DFT results

| formula | symmetry | system | theory | remark | result |
|---|---|---|---|---|---|
| brown phase CuNd₂BaO₅ | - | - | DFT (r2SCAN) | 4f moments left out; the magnetic order is undecided | net magnetic moment μ 0.1 Bohr magnetons per atom |
| layered perovskite calcium pyroniobate(001) | No. 4 | top layer CaO, then O, from the bulk band edges | DFT (r2SCAN) | - | conduction band minimum below the vacuum level 3.0 eV |
| RbKAsOF₅ | No. 44 | - | MS-PBEl | - | calculated VBM–CBM gap 3.6 eV |
| PbCrPaO6 | P312 | - | DFT (r2SCAN) | - | m*_DOS (electrons) 1.4 m0; effective density of states at the conduction band edge at 300 K 4.1e+19 cm^-3; splitting between the lowest CB and the next like-spin CB 0.22 eV; mh* 5.0 m0; mh* (DOS) 6.0 m0; Nv at 300 K 3.7e+20 cm^-3 |
| MgAuZn4 | F-43m | - | DFT (r2SCAN) | - | DOS at the Fermi level 0.37 per eV per atom |
| USm₆S₁₂ | No. 148 | - | hybrid DFT (HSE06) | 4f levels left out | calculated VBM–CBM gap 2.0 eV |
| Sr₂Si₃ | No. 63 | - | r²SCAN, from the Fermi surface | - | average plasma frequency 3.35 eV |
| ThTl₂Br₆ | No. 14 | - | DFT (r2SCAN) | - | band gap Eg neglecting spin-orbit coupling (r2SCAN) 3.96 eV |
| (NH₄)₂SrFe(CN)₆ | No. 14 | - | r²SCAN+rVV10 | - | C46 -0.2 GPa |
| Ag₂IrSc₃ | No. 65 | - | DFT (r2SCAN) | - | imaginary part of the interband dielectric function at 3 eV 8.6; imaginary part of the interband dielectric function at 5 eV 7.9 |
| Tl2CaUSe4 | P2/m | - | r²SCAN+rVV10 | - | spin splitting between the valence band edges 0.33 eV; spin splitting between the conduction band edges 0.84 eV |
| OsNi₃Ce₂Si₄ | No. 115 | - | DFT (r2SCAN) | - | cerium 5d occupation number per atom 2.6; occupied Ce 5d band center relative to the Fermi level -2.97 eV; cerium 4f occupation number per atom 1.1; occupied Ce 4f band center relative to the Fermi level -0.67 eV; nickel 3d occupation number per atom 8.8; occupied Ni 3d band center relative to the Fermi level -2.47 eV |
| ordered ZnSe₀.₂₅S₀.₇₅ | No. 160 | - | DFT (r2SCAN) | - | dE_g/dP 55.4 meV/GPa; calculated dE_g/d ln V -4.14 eV; calculated V(∂Eg^dir/∂V) -4.14 eV; incompressibility K 74.8 GPa |
| ZnRu₅Nb₂B₂ | No. 127 | - | DFT (r2SCAN) | - | imaginary part of the interband dielectric function at 0.5 eV 40; imaginary part of the interband dielectric function at 0.75 eV 19; imaginary part of the interband dielectric function at 1 eV 21; imaginary part of the interband dielectric function at 1.25 eV 27; imaginary part of the interband dielectric function at 1.5 eV 27; imaginary part of the interband dielectric function at 2 eV 28 |
| Sn₂ZnBa₂ | No. 12 | - | DFT (r2SCAN) | - | Ba 5d projected DOS at the Fermi level (states/eV per Ba atom) 0.71; Zn 3d projected DOS at the Fermi level (states/eV per Zn atom) 0.005; Sn 5s projected DOS at the Fermi level (states/eV per Sn atom) 0.024; Sn 5p projected DOS at the Fermi level (states/eV per Sn atom) 0.27 |
| Nb₄GaTe₄Se₄ | No. 216 | - | r²SCAN+rVV10 | - | net spin moment μS from a spin-orbit calculation 1.00 μB per formula unit |